DFT results

We ran r2SCAN with spin–orbit coupling on positive charge carriers (holes) in As1 Ge2 S2 (space group C2/m, no. 12) (remark: The undoped crystal's own electrons and holes change the coefficient by 10 μV/K or more up to 10²¹ per cm³ at 300 K, up to 10²¹ at 600 K and up to 10²¹ at 900 K, and the second set's often at heavier doping and lower temperature too. Those values hang on the overlap, and on giving electrons and holes the same relaxation time. r2SCAN can close a real gap. HSE06 gives these bands no gap) and found that its Seebeck coefficient at 900 K (doping 1e+18 per cm³) is 15 μV/K, its Seebeck coefficient at 900 K (doping 1e+19 per cm³) is 15 μV/K and its Seebeck coefficient at 900 K (doping 1e+20 per cm³) is 14 μV/K. We ran r2SCAN with spin–orbit coupling on holes in K2SiP2 (space group Ibam) and found that its Seebeck coefficient at 900 K (doping 1e+18 per cm³) is 710 μV/K, its Seebeck coefficient at 900 K (doping 1e+19 per cm³) is 513 μV/K, its Seebeck coefficient at 900 K (doping 1e+20 per cm³) is 316 μV/K and its Seebeck coefficient at 900 K (doping 1e+21 per cm³) is 122 μV/K. When electrons in Zn2NBr (space group Pna21) is calculated with HSE06 with spin–orbit coupling, the Seebeck coefficient at 900 K (doping 1e+18 per cm³) is -454 μV/K, the Seebeck coefficient at 900 K (doping 1e+19 per cm³) is -261 μV/K and the Seebeck coefficient at 900 K (doping 1e+20 per cm³) is -99 μV/K. When positive charge carriers (holes) in Ag2 Hg1 S1 Se3 Si1 (space group Cm, no. 8) is calculated with HSE06 with spin–orbit coupling, the Seebeck coefficient at 900 K (doping 1e+18 per cm³) is 700 μV/K, the Seebeck coefficient at 900 K (doping 1e+19 per cm³) is 507 μV/K, the Seebeck coefficient at 900 K (doping 1e+20 per cm³) is 314 μV/K and the Seebeck coefficient at 900 K (doping 1e+21 per cm³) is 145 μV/K. We ran r2SCAN with spin–orbit coupling on electrons in MgCd2S3 (space group Cmc21) and found that its Seebeck coefficient at 900 K (doping 1e+18 per cm³) is -448 μV/K, its Seebeck coefficient at 900 K (doping 1e+19 per cm³) is -255 μV/K and its Seebeck coefficient at 900 K (doping 1e+20 per cm³) is -97 μV/K. When conduction-band electrons in Mg2 Mo1 O6 Zn1 (space group R3, no. 146) is calculated with r2SCAN with spin–orbit coupling, the Seebeck coefficient at 900 K (doping 1e+18 per cm³) is -840 μV/K, the Seebeck coefficient at 900 K (doping 1e+19 per cm³) is -641 μV/K, the Seebeck coefficient at 900 K (doping 1e+20 per cm³) is -442 μV/K and the Seebeck coefficient at 900 K (doping 1e+21 per cm³) is -242 μV/K. We ran HSE06 with spin–orbit coupling on conduction-band electrons in Ag2 Al1 B1 S4 (space group I4̄, no. 82) and found that its Seebeck coefficient at 900 K (doping 1e+18 per cm³) is -526 μV/K, its Seebeck coefficient at 900 K (doping 1e+19 per cm³) is -333 μV/K and its Seebeck coefficient at 900 K (doping 1e+20 per cm³) is -172 μV/K. We ran HSE06 with spin–orbit coupling on conduction-band electrons in N12 P6 Te1 Zn4 (space group I4̄3m, no. 217) and found that its Seebeck coefficient at 900 K (doping 1e+18 per cm³) is -727 μV/K, its Seebeck coefficient at 900 K (doping 1e+19 per cm³) is -528 μV/K, its Seebeck coefficient at 900 K (doping 1e+20 per cm³) is -332 μV/K and its Seebeck coefficient at 900 K (doping 1e+21 per cm³) is -153 μV/K. We ran HSE06 with spin–orbit coupling on positive charge carriers (holes) in Cu1 O4 V1 (space group Imma, no. 74) and found that its Seebeck coefficient at 900 K (doping 1e+18 per cm³) is 766 μV/K, its Seebeck coefficient at 900 K (doping 1e+19 per cm³) is 568 μV/K, its Seebeck coefficient at 900 K (doping 1e+20 per cm³) is 371 μV/K and its Seebeck coefficient at 900 K (doping 1e+21 per cm³) is 187 μV/K. We ran r2SCAN with spin–orbit coupling on positive charge carriers (holes) in Al7 N8 Y1 (space group Cm, no. 8) (remark: The holes are so heavy that they may hop rather than move in bands, which the calculation assumes) and found that its Seebeck coefficient at 900 K (doping 1e+18 per cm³) is 836 μV/K, its Seebeck coefficient at 900 K (doping 1e+19 per cm³) is 637 μV/K, its Seebeck coefficient at 900 K (doping 1e+20 per cm³) is 439 μV/K and its Seebeck coefficient at 900 K (doping 1e+21 per cm³) is 241 μV/K. When conduction-band electrons in Ba1 O8 Ti1 V2 (space group P3̄m1, no. 164) is calculated with r2SCAN with spin–orbit coupling, the Seebeck coefficient at 900 K (doping 1e+18 per cm³) is -748 μV/K, the Seebeck coefficient at 900 K (doping 1e+19 per cm³) is -550 μV/K, the Seebeck coefficient at 900 K (doping 1e+20 per cm³) is -353 μV/K and the Seebeck coefficient at 900 K (doping 1e+21 per cm³) is -165 μV/K. We ran HSE06 with spin–orbit coupling on electrons in Cu3NbSeS3 (space group R3m) and found that its Seebeck coefficient at 900 K (doping 1e+18 per cm³) is -744 μV/K, its Seebeck coefficient at 900 K (doping 1e+19 per cm³) is -546 μV/K, its Seebeck coefficient at 900 K (doping 1e+20 per cm³) is -348 μV/K and its Seebeck coefficient at 900 K (doping 1e+21 per cm³) is -157 μV/K. When conduction-band electrons in As1 Cd1 Ga1 S1 (space group R3m, no. 160) is calculated with HSE06 with spin–orbit coupling, the Seebeck coefficient at 900 K (doping 1e+18 per cm³) is -338 μV/K and the Seebeck coefficient at 900 K (doping 1e+19 per cm³) is -160 μV/K. When positive charge carriers (holes) in B9 Ba3 In1 O18 (space group P6₃/m, no. 176) is calculated with r2SCAN with spin–orbit coupling, the Seebeck coefficient at 900 K (doping 1e+18 per cm³) is 794 μV/K, the Seebeck coefficient at 900 K (doping 1e+19 per cm³) is 596 μV/K, the Seebeck coefficient at 900 K (doping 1e+20 per cm³) is 398 μV/K and the Seebeck coefficient at 900 K (doping 1e+21 per cm³) is 200 μV/K. We ran HSE06 with spin–orbit coupling on positive charge carriers (holes) in Ca1 Mo1 O6 Sr2 (space group Pmmn, no. 59) and found that its Seebeck coefficient at 900 K (doping 1e+18 per cm³) is 802 μV/K, its Seebeck coefficient at 900 K (doping 1e+19 per cm³) is 604 μV/K, its Seebeck coefficient at 900 K (doping 1e+20 per cm³) is 406 μV/K and its Seebeck coefficient at 900 K (doping 1e+21 per cm³) is 217 μV/K. When holes in Cu2HfSeS2 (space group C2/m) is calculated with r2SCAN with spin–orbit coupling (remark: The undoped crystal's own electrons and holes change the coefficient by 10 μV/K or more up to 10¹⁹ per cm³ at 900 K, and the second set's often at heavier doping and lower temperature too. Those values hang on the gap, and on giving electrons and holes the same relaxation time. r2SCAN usually makes a gap too narrow), the Seebeck coefficient at 900 K (doping 1e+18 per cm³) is 229 μV/K, the Seebeck coefficient at 900 K (doping 1e+19 per cm³) is 525 μV/K, the Seebeck coefficient at 900 K (doping 1e+20 per cm³) is 345 μV/K and the Seebeck coefficient at 900 K (doping 1e+21 per cm³) is 175 μV/K. We ran r2SCAN with spin–orbit coupling on conduction-band electrons in Bi4 O12 Ti3 (space group Cc, no. 9) and found that its Seebeck coefficient at 900 K (doping 1e+18 per cm³) is -631 μV/K, its Seebeck coefficient at 900 K (doping 1e+19 per cm³) is -433 μV/K, its Seebeck coefficient at 900 K (doping 1e+20 per cm³) is -242 μV/K and its Seebeck coefficient at 900 K (doping 1e+21 per cm³) is -98 μV/K. We ran r2SCAN with spin–orbit coupling on positive charge carriers (holes) in Ba1 H4 O4 P2 (space group Ccce, no. 68) and found that its Seebeck coefficient at 900 K (doping 1e+18 per cm³) is 742 μV/K, its Seebeck coefficient at 900 K (doping 1e+19 per cm³) is 544 μV/K, its Seebeck coefficient at 900 K (doping 1e+20 per cm³) is 346 μV/K and its Seebeck coefficient at 900 K (doping 1e+21 per cm³) is 158 μV/K. We ran HSE06 with spin–orbit coupling on holes in NbRhGe (space group F-43m) and found that its Seebeck coefficient at 900 K (doping 1e+18 per cm³) is 807 μV/K, its Seebeck coefficient at 900 K (doping 1e+19 per cm³) is 617 μV/K, its Seebeck coefficient at 900 K (doping 1e+20 per cm³) is 421 μV/K and its Seebeck coefficient at 900 K (doping 1e+21 per cm³) is 240 μV/K. When conduction-band electrons in sulphotsumoite (Bi₃Te₂S) is calculated with r2SCAN with spin–orbit coupling (remark: The undoped crystal's own electrons and holes change the coefficient by 10 μV/K or more up to 10²⁰ per cm³ at 300 K, up to 10²⁰ at 600 K and up to 10²¹ at 900 K, and the second set's often at heavier doping and lower temperature too. Those values, of which some even have their sign reversed, hang on the gap, and on giving electrons and holes the same relaxation time. r2SCAN usually makes a gap too narrow. HSE06 gives these bands a gap of 0.04 eV), the Seebeck coefficient at 900 K (doping 1e+20 per cm³) is -28 μV/K and the Seebeck coefficient at 900 K (doping 1e+21 per cm³) is -78 μV/K. We ran r2SCAN with spin–orbit coupling on positive charge carriers (holes) in As2 Ni4 Sb2 Zr3 (space group I4̄2m, no. 121) (remark: The undoped crystal's own electrons and holes change the coefficient by 10 μV/K or more up to 10¹⁸ per cm³ at 600 K and up to 10²⁰ at 900 K, and the second set's often at heavier doping and lower temperature too. Those values, of which some even have their sign reversed, hang on the gap, and on giving electrons and holes the same relaxation time. r2SCAN usually makes a gap too narrow. HSE06 gives these bands a gap of 0.75 eV) and found that its Seebeck coefficient at 900 K (doping 1e+18 per cm³) is -145 μV/K, its Seebeck coefficient at 900 K (doping 1e+19 per cm³) is 148 μV/K, its Seebeck coefficient at 900 K (doping 1e+20 per cm³) is 345 μV/K and its Seebeck coefficient at 900 K (doping 1e+21 per cm³) is 167 μV/K. When positive charge carriers (holes) in Be2 Cu1 Ga1 Se4 (space group I4̄2m, no. 121) is calculated with HSE06 with spin–orbit coupling, the Seebeck coefficient at 900 K (doping 1e+18 per cm³) is 686 μV/K, the Seebeck coefficient at 900 K (doping 1e+19 per cm³) is 488 μV/K, the Seebeck coefficient at 900 K (doping 1e+20 per cm³) is 299 μV/K and the Seebeck coefficient at 900 K (doping 1e+21 per cm³) is 146 μV/K. We ran r2SCAN with spin–orbit coupling on positive charge carriers (holes) in As2 Sn1 Zn1 (space group P4̄m2, no. 115) (remark: The undoped crystal's own electrons and holes change the coefficient by 10 μV/K or more up to 10¹⁸ per cm³ at 300 K, up to 10¹⁹ at 600 K and up to 10²⁰ at 900 K, and the second set's often at heavier doping and lower temperature too. Those values, of which some even have their sign reversed, hang on the gap, and on giving electrons and holes the same relaxation time. r2SCAN usually makes a gap too narrow. HSE06 gives these bands a gap of 0.42 eV) and found that its Seebeck coefficient at 900 K (doping 1e+18 per cm³) is -95 μV/K, its Seebeck coefficient at 900 K (doping 1e+19 per cm³) is 30 μV/K, its Seebeck coefficient at 900 K (doping 1e+20 per cm³) is 226 μV/K and its Seebeck coefficient at 900 K (doping 1e+21 per cm³) is 104 μV/K. We ran HSE06 with spin–orbit coupling on positive charge carriers (holes) in Ag2 Mg1 Si1 Te4 (space group I4̄2m, no. 121) and found that its Seebeck coefficient at 900 K (doping 1e+18 per cm³) is 639 μV/K, its Seebeck coefficient at 900 K (doping 1e+19 per cm³) is 444 μV/K, its Seebeck coefficient at 900 K (doping 1e+20 per cm³) is 261 μV/K and its Seebeck coefficient at 900 K (doping 1e+21 per cm³) is 121 μV/K. When positive charge carriers (holes) in Bi1 In1 Pt2 Ti2 (space group I4̄2d, no. 122) is calculated with r2SCAN with spin–orbit coupling (remark: The undoped crystal's own electrons and holes change the coefficient by 10 μV/K or more up to 10¹⁸ per cm³ at 600 K and up to 10¹⁹ at 900 K, and the second set's often at heavier doping and lower temperature too. Those values hang on the gap, and on giving electrons and holes the same relaxation time), the Seebeck coefficient at 900 K (doping 1e+18 per cm³) is 219 μV/K, the Seebeck coefficient at 900 K (doping 1e+19 per cm³) is 383 μV/K, the Seebeck coefficient at 900 K (doping 1e+20 per cm³) is 352 μV/K and the Seebeck coefficient at 900 K (doping 1e+21 per cm³) is 164 μV/K. We ran r2SCAN with spin–orbit coupling on conduction-band electrons in Be1 Mg1 S2 (space group Cm, no. 8) and found that its Seebeck coefficient at 900 K (doping 1e+18 per cm³) is -640 μV/K, its Seebeck coefficient at 900 K (doping 1e+19 per cm³) is -442 μV/K, its Seebeck coefficient at 900 K (doping 1e+20 per cm³) is -249 μV/K and its Seebeck coefficient at 900 K (doping 1e+21 per cm³) is -86 μV/K. We ran r2SCAN with spin–orbit coupling on electrons in YbGa2 (space group P63/mmc) (remark: The undoped crystal's own electrons and holes change the coefficient by 10 μV/K or more up to 10²¹ per cm³ at 300 K, up to 10²¹ at 600 K and up to 10²¹ at 900 K, and the second set's often at heavier doping and lower temperature too. Those values hang on the overlap, and on giving electrons and holes the same relaxation time. r2SCAN can close a real gap) and found that its Seebeck coefficient at 900 K (doping 1e+18 per cm³) is -72 μV/K, its Seebeck coefficient at 900 K (doping 1e+19 per cm³) is -72 μV/K, its Seebeck coefficient at 900 K (doping 1e+20 per cm³) is -71 μV/K and its Seebeck coefficient at 900 K (doping 1e+21 per cm³) is -66 μV/K. We ran r2SCAN with spin–orbit coupling on positive charge carriers (holes) in Ge1 Pt1 S1 (space group Pca2₁, no. 29) (remark: The undoped crystal's own electrons and holes change the coefficient by 10 μV/K or more up to 10¹⁸ per cm³ at 900 K, and the second set's often at heavier doping and lower temperature too. Those values hang on the gap, and on giving electrons and holes the same relaxation time. r2SCAN usually makes a gap too narrow. HSE06 gives these bands a gap of 1.39 eV) and found that its Seebeck coefficient at 900 K (doping 1e+18 per cm³) is 622 μV/K, its Seebeck coefficient at 900 K (doping 1e+19 per cm³) is 533 μV/K, its Seebeck coefficient at 900 K (doping 1e+20 per cm³) is 339 μV/K and its Seebeck coefficient at 900 K (doping 1e+21 per cm³) is 156 μV/K. When conduction-band electrons in Be1 K4 P2 (space group R3̄m, no. 166) is calculated with HSE06 with spin–orbit coupling, the Seebeck coefficient at 900 K (doping 1e+18 per cm³) is -490 μV/K, the Seebeck coefficient at 900 K (doping 1e+19 per cm³) is -295 μV/K and the Seebeck coefficient at 900 K (doping 1e+20 per cm³) is -123 μV/K. We ran r2SCAN with spin–orbit coupling on positive charge carriers (holes) in olivine-type MgAl₂S₄ and found that its Seebeck coefficient at 900 K (doping 1e+18 per cm³) is 797 μV/K, its Seebeck coefficient at 900 K (doping 1e+19 per cm³) is 599 μV/K, its Seebeck coefficient at 900 K (doping 1e+20 per cm³) is 401 μV/K and its Seebeck coefficient at 900 K (doping 1e+21 per cm³) is 205 μV/K. When conduction-band electrons in Ba1 In2 O4 (space group Pnma, no. 62) is calculated with r2SCAN with spin–orbit coupling, the Seebeck coefficient at 900 K (doping 1e+18 per cm³) is -476 μV/K, the Seebeck coefficient at 900 K (doping 1e+19 per cm³) is -282 μV/K and the Seebeck coefficient at 900 K (doping 1e+20 per cm³) is -116 μV/K. When positive charge carriers (holes) in ordered Mg₀.₂₅Zn₀.₇₅F₂ (space group Cm, no. 8) is calculated with r2SCAN with spin–orbit coupling, the Seebeck coefficient at 900 K (doping 1e+18 per cm³) is 799 μV/K, the Seebeck coefficient at 900 K (doping 1e+19 per cm³) is 600 μV/K, the Seebeck coefficient at 900 K (doping 1e+20 per cm³) is 402 μV/K and the Seebeck coefficient at 900 K (doping 1e+21 per cm³) is 205 μV/K.